Calculated properties

* CaSn₂P₂ [P6₃/mmc]: G0W0@r²SCAN G₀W₀ onset energy for fast impact ionization by hot electrons 4.59 eV, theoretical G₀W₀ bandgap E_g entering the impact ionisation rates 1.02 eV, G_0W_0 lifetime τ_e at E − E_CBM = 15 eV 0.37 fs